Simulation summary

[DFT (r2SCAN)] Zn6Au2Pd (C2/m): colour CIELAB (L*) = 86, colour CIELAB (a*) = 0.00, colour CIELAB (b*) = 2, colour CIELAB (C*) = 2
[DFT (r2SCAN)] U3Si2C2 (I4/mmm): colour CIELAB (L*) = 78, colour CIELAB (a*) = -1, colour CIELAB (b*) = 6, colour CIELAB (C*) = 7
[DFT (r2SCAN)] Al4NiLa (Pmma): colour CIELAB (L*) = 82, colour CIELAB (a*) = -2, colour CIELAB (b*) = 2, colour CIELAB (C*) = 3
[DFT (r2SCAN)] ZnCo4Nb (F-43m): colour CIELAB (L*) = 79, colour CIELAB (a*) = 4, colour CIELAB (b*) = -1, colour CIELAB (C*) = 4
[DFT (r2SCAN)] Pd3RhMg4 (R-3m): colour CIELAB (L*) = 82, colour CIELAB (a*) = 2, colour CIELAB (b*) = 3, colour CIELAB (C*) = 3
[DFT (r2SCAN)] Mg4YBa (F-43m): colour CIELAB (L*) = 72, colour CIELAB (a*) = 11, colour CIELAB (b*) = -11, colour CIELAB (C*) = 16
[DFT (r2SCAN)] InTi3N (C2/m): colour CIELAB (L*) = 78, colour CIELAB (a*) = -1, colour CIELAB (b*) = 4, colour CIELAB (C*) = 4
[DFT (r2SCAN)] Pt3Pu5 (P63/mcm): colour CIELAB (L*) = 81, colour CIELAB (a*) = -1, colour CIELAB (b*) = 4, colour CIELAB (C*) = 4
[DFT (r2SCAN)] YbKS2 (R-3m): colour CIELAB (L*) = 42, colour CIELAB (a*) = 2, colour CIELAB (b*) = -10, colour CIELAB (C*) = 11
[r2SCAN+rVV10] Y6Sb5Se (C2/m): colour CIELAB (L*) = 68, colour CIELAB (a*) = 0.00, colour CIELAB (b*) = 1, colour CIELAB (C*) = 1
[r2SCAN+rVV10] AgTeSe3 (C2/m): colour CIELAB (L*) = 81, colour CIELAB (a*) = -1, colour CIELAB (b*) = -1, colour CIELAB (C*) = 1
[DFT (r2SCAN)] CrB-type NiZr: colour CIELAB (L*) = 78, colour CIELAB (a*) = 0.00, colour CIELAB (b*) = 3, colour CIELAB (C*) = 3
[DFT (r2SCAN)] Ga2CuSc (Pnma): colour CIELAB (L*) = 81, colour CIELAB (a*) = -1, colour CIELAB (b*) = 1, colour CIELAB (C*) = 1
[DFT (r2SCAN)] SnPdRhHf (F-43m): colour CIELAB (L*) = 71, colour CIELAB (a*) = 0.00, colour CIELAB (b*) = -5, colour CIELAB (C*) = 5
[DFT (r2SCAN)] PdNi4La2As3 (P-4m2): colour CIELAB (L*) = 74, colour CIELAB (a*) = 1, colour CIELAB (b*) = 3, colour CIELAB (C*) = 3
[DFT (r2SCAN)] AgMg5Y6 (Cmmm): colour CIELAB (L*) = 78, colour CIELAB (a*) = 2, colour CIELAB (b*) = 0.00, colour CIELAB (C*) = 2
[DFT (r2SCAN)] Al7Zr (Fm-3m): colour CIELAB (L*) = 87, colour CIELAB (a*) = 4, colour CIELAB (b*) = 5, colour CIELAB (C*) = 7
[DFT (r2SCAN)] Np3Se4 (I-43d): colour CIELAB (L*) = 58, colour CIELAB (a*) = 3, colour CIELAB (b*) = 1, colour CIELAB (C*) = 3
[DFT (r2SCAN)] ZnNiCoFe (F-43m): colour CIELAB (L*) = 81, colour CIELAB (a*) = -4, colour CIELAB (b*) = -5, colour CIELAB (C*) = 7
[DFT (r2SCAN)] ZrMg3 (Pm-3m): colour CIELAB (L*) = 72, colour CIELAB (a*) = 4, colour CIELAB (b*) = -1, colour CIELAB (C*) = 4
[DFT (r2SCAN)] Zn3Cu12Ge (P4/mmm): colour CIELAB (L*) = 87, colour CIELAB (a*) = 3, colour CIELAB (b*) = 15, colour CIELAB (C*) = 16
[DFT (r2SCAN)] Rh5ZrP (P4/mmm): colour CIELAB (L*) = 77, colour CIELAB (a*) = 0.00, colour CIELAB (b*) = -4, colour CIELAB (C*) = 4
[DFT (r2SCAN)] Cu2S (P21): colour CIELAB (L*) = 64, colour CIELAB (a*) = 2, colour CIELAB (b*) = -1, colour CIELAB (C*) = 2
[DFT (r2SCAN)] Ba2Ga3Al5 (Ibam): colour CIELAB (L*) = 82, colour CIELAB (a*) = -2, colour CIELAB (b*) = -3, colour CIELAB (C*) = 3